Computed values

When Au₂SiSe₃ [Cmc2₁] is calculated with EV93, the relative permittivity εr (electronic contribution, averaged over directions) is 6.415 and the mean long-wavelength refractive index is 2.533.

When Y₂O₃ [C2/m] is calculated with AK13, the relative permittivity εr (electronic contribution, averaged over directions) is 4.037 and the mean long-wavelength refractive index is 2.009. Experiment gives Y2O3 (Ia-3) an electronic permittivity of 3.64 and a refractive index of 1.92 (at 589 nm).

We ran r2SCAN on GaInB₂N₄ [R3m] (remark: doubtful) and found that its relative permittivity εr (electronic contribution, averaged over directions) is 6.192 and its mean long-wavelength refractive index is 2.488.

When CaCl₄ [P-1] is calculated with PBEsol, the relative permittivity εr (electronic contribution, averaged over directions) is 3.890 and the mean long-wavelength refractive index is 1.972.

We ran PBEsol on MgCdSSe [R3m] (remark: doubtful) and found that its relative permittivity εr (electronic contribution, averaged over directions) is 5.643 and its mean long-wavelength refractive index is 2.376.

When Sr₃Ra₃S₂O₄ [P-1] is calculated with r2SCAN, the relative permittivity εr (electronic contribution, averaged over directions) is 4.067 and the mean long-wavelength refractive index is 2.017.

When Zn₃CaSeTe₃ [R3m] (at 2 GPa) is calculated with r2SCAN+D4, the relative permittivity εr (electronic contribution, averaged over directions) is 6.539 and the mean long-wavelength refractive index is 2.557.

When KRbSe₅ [Cm] is calculated with EV93 (remark: doubtful), the relative permittivity εr (electronic contribution, averaged over directions) is 8.583 and the mean long-wavelength refractive index is 2.930.

When Al₂Ag₂STeSe₂ [C2] (-1% (001) biaxial strain) is calculated with PBEsol (remark: doubtful), the relative permittivity εr (electronic contribution, averaged over directions) is 7.580 and the mean long-wavelength refractive index is 2.753.

We ran r2SCAN+D3(BJ) on LiNbO3-type ZnGeO₃ (-2% axial strain in the [11-20] direction) and found that its relative permittivity εr (electronic contribution, averaged over directions) is 4.258 and its mean long-wavelength refractive index is 2.063.

When Ga3AlP2As2 [R3m] (+2% biaxial strain in the (11-20) plane) is calculated with PBEsol (remark: doubtful), the relative permittivity εr (electronic contribution, averaged over directions) is 11.56 and the mean long-wavelength refractive index is 3.400.

We ran PBEsol on BiSbV₂O₈ [P2] ((100) plane strained biaxially by +4.5%, remaining dimensions unchanged) and found that its relative permittivity εr (electronic contribution, averaged over directions) is 4.460 and its mean long-wavelength refractive index is 2.112.

When KBrF₂ [P6₃/mmc] is calculated with PBEsol, the relative permittivity εr (electronic contribution, averaged over directions) is 2.221, the mean long-wavelength refractive index is 1.490 and the Δn (ne − no) is 0.217.

When TiAu₂Li₂S₄ [I-42m] is calculated with r2SCAN+D3(BJ), the relative permittivity εr (electronic contribution, averaged over directions) is 6.564 and the mean long-wavelength refractive index is 2.562.

When AgLiCsCl₂I [P2₁] is calculated with r2SCAN, the relative permittivity εr (electronic contribution, averaged over directions) is 2.910 and the mean long-wavelength refractive index is 1.706.

When AlZnSbTe [R3m] (-1% axial strain in the [1-100] direction) is calculated with AK13, the relative permittivity εr (electronic contribution, averaged over directions) is 8.130 and the mean long-wavelength refractive index is 2.851.

We ran PBEsol on Li₄PoTe [P4/mmm] and found that its relative permittivity εr (electronic contribution, averaged over directions) is 5.487, its mean long-wavelength refractive index is 2.342 and its Δn (ne − no) is -0.004.

When ThCa₂Te₄ [Cmmm] is calculated with r2SCAN, the relative permittivity εr (electronic contribution, averaged over directions) is 6.179 and the mean long-wavelength refractive index is 2.486.

When Ta₂Ca₂O₇ [C2/m] is calculated with r2SCAN, the relative permittivity εr (electronic contribution, averaged over directions) is 3.204 and the mean long-wavelength refractive index is 1.790.

When Ca2Y2AgAuSe2Te4 [Amm2] is calculated with r2SCAN (remark: doubtful), the relative permittivity εr (electronic contribution, averaged over directions) is 8.798 and the mean long-wavelength refractive index is 2.966.

We ran r2SCAN+D3(BJ) on SnLa₂BaO₆ [R3] and found that its relative permittivity εr (electronic contribution, averaged over directions) is 4.023, its mean long-wavelength refractive index is 2.006 and its Δn (ne − no) is -0.070.

When Ta₂MgO₆ [C2/m] is calculated with N12 (remark: doubtful: the cells may differ in a second way, such as a distortion that only some of them made, so their differences needn't come from the stated change), the relative permittivity εr (electronic contribution, averaged over directions) is 3.990.

We ran r2SCAN on Rb₄HCl₃ [Cmmm] (at 6 GPa) and found that its relative permittivity εr (electronic contribution, averaged over directions) is 2.565 and its mean long-wavelength refractive index is 1.601.

When HfSi₂GeO₈ [Cmm2] is calculated with PBEsol, the relative permittivity εr (electronic contribution, averaged over directions) is 4.178 and the mean long-wavelength refractive index is 2.044.